First-principles data

tetragonal lead mercury fluoride Pb2HgF6 [I4/mmm, #139] by r2SCAN -> conventional cell volume 289.3 Å³, number of atoms in the cell 18